First-principles data

Calculations on PtPdNi2Si4 (Pm) with BLYP yield a cell volume V (8 atoms) of 118.4 Å³.
Calculations on NiAs-type MgTe (P63/mmc) with LDA yield a unit cell volume (Z = 2) of 100.5 Å³ and a volume per atom of 25.11 Å³.
Calculations on GeTe (R-3m) with r2SCAN yield a volume of the conventional unit cell (hexagonal axes) of 363.1 Å³, a number of formula units Z of 6 and a volume per atom of 30.26 Å³.
With PBE, we obtain for tetragonal Ag1 F3 Li2 (I4/mmm) a cell volume V of 146.6 Å³, a number of formula units Z of 2 and a volume per atom of 12.21 Å³.
Calculations on trigonal In1 Si1 Te3 (P-31m) with LDA yield a conventional cell volume (Z = 2) of 290.7 Å³.
With LDA, we obtain for GeBi2S2Te2 (R3m) a volume of the unit cell (hexagonal axes) of 551.5 Å³ and a number of atoms in the cell of 21.
With MACE-MPA-0 (machine-learned potential), we obtain for stannite Cu<sub>2</sub>CdSnTe<sub>4</sub> a cell volume (Z = 2) of 499.8 Å³.
With r²SCAN+rVV10, we obtain for trigonal Cs1 F2 N3 P2 (P31m) a unit-cell volume (8 atoms) of 121.9 Å³.
Calculations on hexagonal close-packed yttrium with r2SCAN yield a cell volume V of 67.00 Å³ and a number of atoms in the cell of 2.
Calculations on tetragonal Al1 Ge1 Ru4 Zn2 (P4/mmm) with r²SCAN+D3(BJ)-ATM yield a volume of the unit cell (Z = 1) of 105.9 Å³.
Calculations on trigonal Ag5 Hg1 O6 Sb1 (P-31c) with PBE yield a unit cell volume of 391.8 Å³, a number of formula units Z of 2 and a volume per atom of 15.07 Å³.
Calculations on orthorhombic Cd1 Mg1 Se3 Zn1 (Imm2) with OFR2 yield a unit cell volume (12 atoms) of 304.3 Å³ and a volume per atom of 25.36 Å³.
Calculations on UFeZn2 (P21/m) with r2SCAN yield a volume of the conventional unit cell of 131.5 Å³ and a number of atoms in the cell of 8.
Calculations on triclinic C<sub>6</sub>H<sub>10</sub>Cl<sub>4</sub>N<sub>4</sub>Sn (P-1) with r²SCAN+D3(BJ) yield a volume of the unit cell (Z = 1) of 336.3 Å³.
With r²SCAN+rVV10, we obtain for orthorhombic Br3 Fr2 Li1 (Cmcm) a cell volume (Z = 4) of 886.8 Å³.
Calculations on hexagonal Ge3 In4 Ni7 (P6/m) with r2SCAN yield a unit cell volume of 663.2 Å³ and a number of atoms in the cell of 42.
With PBEsol, we obtain for orthorhombic Al4 Cu1 Ni1 Ru1 W1 (Fmm2) a unit cell volume of 852.8 Å³ and a number of atoms in the cell of 64.
With HSE06, we obtain for rhombohedral B2 P1 Sb1 (R3m) a conventional cell volume (hexagonal axes, Z = 6) of 352.0 Å³.
With PBEsol, we obtain for Pb3S2Se (Immm) a conventional cell volume (12 atoms) of 319.3 Å³.
Calculations on orthorhombic Cu1 Mn5 (Cmmm) with MACE-MPA-0 (machine-learned potential) yield a volume of the conventional unit cell of 142.9 Å³ and a number of atoms in the cell of 12.
Calculations on orthorhombic disilver selenide (Ag<sub>2</sub>Se) (Cmcm) with r²SCAN+rVV10 yield a unit cell volume (Z = 4) of 244.2 Å³ and a volume per atom of 20.35 Å³.
Calculations on trigonal B3 N2 P1 (P3m1) with PET-OMat-S (machine-learned potential) yield a conventional cell volume (6 atoms) of 46.36 Å³.
Calculations on monoclinic Mn1 Ni4 Pt1 (P2/m) with r2SCAN yield a cell volume V (6 atoms) of 71.48 Å³ and a volume per atom of 11.91 Å³.
Calculations on rhombohedral Li1 Mo4 S8 (R3m) with r2SCAN yield a unit cell volume (hexagonal axes) of 713.3 Å³, a number of formula units Z of 3 and a volume per atom of 18.29 Å³.